Calculated properties

MgMoO4 in C2/c, electrons | HSE06 + SOC | max. power factor/τ (T = 300 K) 6.5 ×10¹⁰ W/(m K² s) | max. power factor/τ (T = 600 K) 15 ×10¹⁰ W/(m K² s) | max. power factor/τ (T = 900 K) 20 ×10¹⁰ W/(m K² s)
SrCa3S4 in Cmmm, holes | HSE06 + SOC | max. power factor/τ (T = 300 K) 8.9 ×10¹⁰ W/(m K² s) | max. power factor/τ (T = 600 K) 30 ×10¹⁰ W/(m K² s) | max. power factor/τ (T = 900 K) 52 ×10¹⁰ W/(m K² s)
NaSCN·2H₂O in C2/c, valence-band holes | r2SCAN + SOC | max. power factor/τ (T = 300 K) 4.8 ×10¹⁰ W/(m K² s) | max. power factor/τ (T = 600 K) 5.2 ×10¹⁰ W/(m K² s) | max. power factor/τ (T = 900 K) 5.3 ×10¹⁰ W/(m K² s)
P2 S7 in P2₁/c, mobile electrons | HSE06 + SOC | max. power factor/τ (T = 300 K) 8.6 ×10¹⁰ W/(m K² s) | max. power factor/τ (T = 600 K) 13 ×10¹⁰ W/(m K² s) | max. power factor/τ (T = 900 K) 15 ×10¹⁰ W/(m K² s)
HfSeS in P3m1, holes | HSE06 + SOC | max. power factor/τ (T = 300 K) 6.1 ×10¹⁰ W/(m K² s) | max. power factor/τ (T = 600 K) 19 ×10¹⁰ W/(m K² s) | max. power factor/τ (T = 900 K) 38 ×10¹⁰ W/(m K² s)
Ag2 Ge1 S1 Te2 in Cmc2₁, mobile electrons | r2SCAN + SOC (remark: The undoped crystal's own electrons and holes change the coefficient by 10 μV/K or more up to 10¹⁹ per cm³ at 600 K and up to 10²⁰ at 900 K, and the second set's often at heavier doping and lower temperature too. Those values hang on the gap, and on giving electrons and holes the same relaxation time. r2SCAN usually makes a gap too narrow. HSE06 gives these bands a gap of 0.62 eV) | maximum S²σ/τ at 300 K for abs(S) ≥ 100 μV/K 1.3 ×10¹⁰ W/(m K² s)
Hf1 Se2 in R-3m, valence-band holes | HSE06 + SOC | max. power factor/τ (T = 300 K) 5.1 ×10¹⁰ W/(m K² s) | max. power factor/τ (T = 600 K) 16 ×10¹⁰ W/(m K² s) | max. power factor/τ (T = 900 K) 29 ×10¹⁰ W/(m K² s)
Hf1 O8 S2 in Pnma, mobile electrons | HSE06 + SOC | max. power factor/τ (T = 300 K) 14 ×10¹⁰ W/(m K² s) | max. power factor/τ (T = 600 K) 25 ×10¹⁰ W/(m K² s) | max. power factor/τ (T = 900 K) 29 ×10¹⁰ W/(m K² s)